DFT results

compound	space group	theory	result
Rb2GdYSe4	P-3m1	r²SCAN+rVV10	electric field gradient (EFG) V_zz at rubidium nuclei -5.82 ×10²¹ V/m²; asymmetry parameter η of the Rb EFG tensor 0.00; absolute value of eQV_zz/h at the rubidium nucleus 18.8 MHz; highest zero-field quadrupole resonance frequency of the Rb nuclei 9.40 MHz; electric field gradient (EFG) V_zz at gadolinium nuclei 2.67 ×10²¹ V/m²; asymmetry parameter η of the Gd EFG tensor 0.02
Ta4FeNi	I422	DFT (r2SCAN)	electric field gradient (EFG) V_zz at nickel nuclei 0.92 ×10²¹ V/m²; asymmetry parameter η of the Ni EFG tensor 0.00; absolute value of eQV_zz/h at the nickel nucleus 3.62 MHz; highest zero-field quadrupole resonance frequency of the Ni nuclei 1.81 MHz
trigonal PbInNpBr6	No. 163	r²SCAN+U	electric field gradient (EFG) V_zz at bromine nuclei -11.5 ×10²¹ V/m²; asymmetry parameter η of the Br EFG tensor 0.45; absolute value of eQV_zz/h at the bromine nucleus 85.6 MHz; highest zero-field quadrupole resonance frequency of the Br nuclei 44.2 MHz
orthorhombic Ca2CuRhN2	No. 47	DFT (r2SCAN)	electric field gradient (EFG) V_zz at calcium nuclei 3.01 ×10²¹ V/m²; asymmetry parameter η of the Ca EFG tensor 0.06; absolute value of eQV_zz/h at the calcium nucleus 2.97 MHz; highest zero-field quadrupole resonance frequency of the Ca nuclei 0.637 MHz; electric field gradient (EFG) V_zz at copper nuclei -9.65 ×10²¹ V/m²; asymmetry parameter η of the Cu EFG tensor 0.46
trigonal K3SrNp2O9	No. 156	r²SCAN+U	electric field gradient (EFG) V_zz at strontium nuclei -2.33 ×10²¹ V/m²; asymmetry parameter η of the Sr EFG tensor 0.00; absolute value of eQV_zz/h at the strontium nucleus 17.2 MHz; highest zero-field quadrupole resonance frequency of the Sr nuclei 2.87 MHz
orthorhombic Ni2GeP	No. 57	DFT (r2SCAN)	electric field gradient (EFG) V_zz at germanium nuclei -4.72 ×10²¹ V/m²; asymmetry parameter η of the Ge EFG tensor 0.99; absolute value of eQV_zz/h at the germanium nucleus 22.4 MHz; highest zero-field quadrupole resonance frequency of the Ge nuclei 3.41 MHz; electric field gradient (EFG) V_zz at phosphorus nuclei -1.24 ×10²¹ V/m²; asymmetry parameter η of the P EFG tensor 0.46
tetragonal Pt2PdSn	No. 123	DFT (r2SCAN)	electric field gradient (EFG) V_zz at palladium nuclei -8.21 ×10²¹ V/m²; asymmetry parameter η of the Pd EFG tensor 0.00; absolute value of eQV_zz/h at the palladium nucleus 131 MHz; highest zero-field quadrupole resonance frequency of the Pd nuclei 39.3 MHz; electric field gradient (EFG) V_zz at tin nuclei -0.30 ×10²¹ V/m²; asymmetry parameter η of the Sn EFG tensor 0.00
orthorhombic CoFeF5	No. 71	r²SCAN+U	electric field gradient (EFG) V_zz at cobalt nuclei 10.2 ×10²¹ V/m²; asymmetry parameter η of the Co EFG tensor 0.31; absolute value of eQV_zz/h at the cobalt nucleus 104 MHz; highest zero-field quadrupole resonance frequency of the Co nuclei 22.0 MHz; electric field gradient (EFG) V_zz at iron nuclei -1.12 ×10²¹ V/m²; asymmetry parameter η of the Fe EFG tensor 0.84